Calculated properties

Compound  Symmetry  Theory  Volume of the conventional unit cell (4 atoms) [Å³]
InSn  P21/m  DFT (r2SCAN)  107.5